| Compound | Space group | Functional | Volume of the unit cell (hexagonal axes) [Å³] | Number of formula units Z | Volume per atom [Å³] |
|---|---|---|---|---|---|
| CdSrO2 | No. 166 | vdW-DF-cx | 178.2 | 3 | 14.85 |